First-principles data

Sr2Ag5Zn5 [Pmmm], (011) facet; r2SCAN; E_surf: 0.80 J/m2
TlCu3In6SiTe13 [P1], (110) facet; r2SCAN (remark: may be polar); E_surf: 0.33 J/m2
ScPt2B [P6222], (21-30) facet; r2SCAN; E_surf: 1.89 J/m2
MoAs2Te2 [P3m1], (01-11) surface; r²SCAN+rVV10 (remark: may be polar); E_surf: 0.80 J/m2
Ca2YAu3 [Cmmm], (110) facet, outermost layer a half-occupied layer of Au, subsurface Ca, Au and Y; r2SCAN; E_surf: 0.96 J/m2
TaCo2B [P21/c], (001) facet, outermost layer Ta, subsurface B; r2SCAN; E_surf: 3.72 J/m2
SiPF7 [Pmn21], (301) facet; r²SCAN+rVV10; E_surf: 0.10 J/m2
Zn3SSeTe [Imm2], (100) facet, 8.1 Å film; r2SCAN; E_surf: 0.36 J/m2
Ca5P8 [C2/m], (10-1) facet; r2SCAN; E_surf: 0.66 J/m2
InTeS2 [R-3m], (11-20) surface, 13.2 Å film; r2SCAN; E_surf: 0.37 J/m2
CaReSiO5 [C2/c], (20-1) facet; r2SCAN (remark: perhaps lowered by a distortion); E_surf: 1.52 J/m2
BaSr3Ga2Nb2O12 [P4/nmm], (111) facet; r2SCAN; E_surf: 1.28 J/m2
Ni2Be3Si [P3m1], (01-11) facet, no spin; r2SCAN; E_surf: 1.95 J/m2
Ga3NPSb [Imm2], (100) facet, 3.7 Å film; r2SCAN; E_surf: 0.44 J/m2
RaZrSe3 [P63/mmc], (11-20) surface; r²SCAN+rVV10; E_surf: 0.49 J/m2
CsScP2S6 [P312], (0001) surface; r²SCAN+rVV10; E_surf: 0.24 J/m2